formula; symmetry; method; remark; result
WNi6Rh2; C2/m; r2SCAN; -; "field gradient Vzz (W) 7.65 ×10²¹ V/m²; field gradient's asymmetry (W) 0.01; field gradient Vzz (Rh) -3.45 ×10²¹ V/m²; field gradient's asymmetry (Rh) 0.16"
C26H40O2; P-1; HSE06; -; calculated band gap 3.81 eV
Sm2CoC; Immm; r2SCAN; 4f moments left out; magnetic moment 0.00 μB/atom
TmIr3B2; P6/mmm; r2SCAN; -; "elastic constant (C11) 482 GPa; elastic constant (C12) 135 GPa; elastic constant (C13) 209 GPa; elastic constant (C33) 360 GPa; elastic constant (C44) 138 GPa"